{"compound": "SrAuBi (001)", "space_group": "P4/nmm", "method": "r2SCAN+rVV10", "surface energy σ [J/m^2]": 0.4}